Formula, Space group, System, Theory, Remark, Result
TlV3S5, C2/m, -, DFT-HSE06, -, calculated energy gap 1.10 eV
As1 Cr1 Na1 O1, Pmma, -, DFT-HSE06, -, calculated energy gap 0.00 eV
Ag6 Ca12 Sn1, Im-3, -, DFT-r2SCAN, -, tin electric field gradient (V_zz) 0.00 ×10²¹ V/m²
F12 Ir1 Rb6, R-3, -, DFT-HSE06, -, calculated E_g^dir 0.10 eV
Al1 Bi1 Cd2 O6, R3, -, vdW-DF-cx, -, lowest Γ-point phonon frequency excluding acoustic modes (imaginary reported as negative) 86.97 1/cm
Al1 Ga1 In1 P3, P3m1, +1.5% (0001) biaxial strain, DD-RSH-CAM, -, calculated energy gap 1.83 eV
Sn3 Sr1 Te4, P4/mmm, -, r2SCAN + SOC, "The undoped crystal's own electrons and holes change the coefficient by 10 μV/K or more up to 10¹⁸ per cm³ at 600 K and up to 10¹⁹ at 900 K, and the second set's often at heavier doping and lower temperature too. Those values hang on the gap, and on giving electrons and holes the same relaxation time. r2SCAN usually makes a gap too narrow. HSE06 gives these bands a gap of 0.29 eV", intrinsic thermopower at room temperature with a scattering rate proportional to the density of states 127 μV K⁻¹; intrinsic thermopower at 600 K with a scattering rate proportional to the density of states 63 μV K⁻¹; intrinsic thermopower at 900 K with a scattering rate proportional to the density of states 46 μV K⁻¹
Cu1 Mo4 Pt3, Amm2, -, DFT-PBEsol, -, density of states N(E) averaged over approximately E_F ± 0.2 eV 0.658 states/eV per atom; G_Hill 127.1 GPa; Hill Young's modulus E_H 331.9 GPa; Voigt-Reuss-Hill Poisson ratio ν_VRH 0.305; longitudinal acoustic velocity (polycrystalline average) 5.548 km s⁻¹; polycrystalline shear wave velocity 2.938 km s⁻¹